[r²SCAN+SOC] PtGeSe3 (C2/m) (remark: The undoped crystal's own electrons and holes change the coefficient by 10 μV/K or more up to 10¹⁸ per cm³ at 900 K, and the second set's often at heavier doping and lower temperature too. Those values hang on the gap, and on giving electrons and holes the same relaxation time. r2SCAN usually makes a gap too narrow. HSE06 gives these bands a gap of 1.34 eV): intrinsic Seebeck coefficient along the direction of highest electrical conductivity at 600 K = -223 μV/K, intrinsic Seebeck coefficient along the direction of highest electrical conductivity at 900 K = -146 μV/K, intrinsic Seebeck coefficient along the second most conductive axis at 600 K = -498 μV/K, intrinsic Seebeck coefficient along the second most conductive axis at 900 K = -351 μV/K, thermoelectric power of the undoped crystal along its least conducting principal axis at 600 K = -187 μV/K, thermoelectric power of the undoped crystal along its least conducting principal axis at 900 K = -231 μV/K
[r²SCAN+SOC] AgCuZrTe3 (C2/m) (remark: The undoped crystal's own electrons and holes change the coefficient by 10 μV/K or more up to 10¹⁸ per cm³ at 300 K, up to 10¹⁹ at 600 K and up to 10²⁰ at 900 K, and the second set's often at heavier doping and lower temperature too. Those values hang on the gap, and on giving electrons and holes the same relaxation time. r2SCAN usually makes a gap too narrow. HSE06 gives these bands a gap of 0.54 eV): intrinsic Seebeck coefficient along the direction of highest electrical conductivity at 300 K = 38 μV/K, intrinsic Seebeck coefficient along the direction of highest electrical conductivity at 600 K = -18 μV/K, intrinsic Seebeck coefficient along the direction of highest electrical conductivity at 900 K = -22 μV/K, intrinsic Seebeck coefficient along the second most conductive axis at 300 K = 200 μV/K, intrinsic Seebeck coefficient along the second most conductive axis at 600 K = 97 μV/K, intrinsic Seebeck coefficient along the second most conductive axis at 900 K = 82 μV/K
[HSE06+SOC] rock-salt LaP: intrinsic S at 300 K = -120 μV/K, intrinsic S at 600 K = -85 μV/K, intrinsic S at 900 K = -59 μV/K
[HSE06+SOC] ordered ZnTe0.5Se0.5 (P3m1): intrinsic S at 600 K = -457 μV/K, intrinsic S at 900 K = -336 μV/K